Calculated properties

formula; space group; case; functional; remark; result
Li₂CeN₂; No. 164; hole carriers; HSE06+SOC; -; (PF/τ)_max (300 K, abs(S) ≥ 100 μV/K) 9.7 ×10¹⁰ W/(m K² s)
Pt₅NiPdSi₂; No. 119; (001) biaxial strain, ε = -0.5%; PET-MAD-S 1.6 (machine-learned potential); -; average volume per atom 16 Å³/atom
crystalline Ti₃Nb–amorphous Al₂O₃ interface, with 4.5 O/nm² at the interface; -; -; DFT-r2SCAN; a learned potential made the glass; "Φm,vac (separated metal slab) 3.978 eV; work of separation with slabs frozen at the interface geometry 2.934 J/m²"
C₈H₁₄INO₂Si; No. 4; -; r²SCAN+rVV10; -; "Vzz at the I nucleus 5.15 ×10²¹ V/m²; iodine electric field gradient (EFG) asymmetry parameter 0.70; I quadrupolar coupling magnitude 85.7 MHz; position of the highest-frequency peak in the iodine NQR spectrum 23.8 MHz"